DFT results

According to DFT (r2SCAN), orthorhombic CrCsH6Na2 (Pnnm, no. 58) has a c-axis hole mass m_h,c of 49 m₀.

According to r2SCAN+rVV10, amorphous Si57K30B13 oxide (remark: a learned potential made the glass) has a harmonic lattice specific heat C_V at 100 K of 0.337 J/g·K, a harmonic lattice specific heat C_V at 150 K of 0.472 J/g·K, a harmonic lattice specific heat C_V at 200 K of 0.581 J/g·K, a harmonic lattice specific heat C_V at 250 K of 0.671 J/g·K, a harmonic lattice specific heat C_V at room temperature of 0.747 J/g·K and a harmonic lattice specific heat C_V at 400 K of 0.863 J/g·K.

According to r2SCAN+rVV10, Ac2Rh (R-3m) has an imaginary part of the interband dielectric function at 0.5 eV of 45, an imaginary part of the interband dielectric function at 0.75 eV of 23, an imaginary part of the interband dielectric function at 1 eV of 23, an imaginary part of the interband dielectric function at 1.25 eV of 19, an imaginary part of the interband dielectric function at 1.5 eV of 18 and an imaginary part of the interband dielectric function at 2 eV of 17.

According to DFT (r2SCAN), orthorhombic Co6Fe5Ge (Immm, no. 71) has a 44 component of the elastic stiffness tensor in Voigt notation of 146 GPa, a 55 component of the elastic stiffness tensor in Voigt notation of 78.4 GPa and a 66 component of the elastic stiffness tensor in Voigt notation of 144 GPa.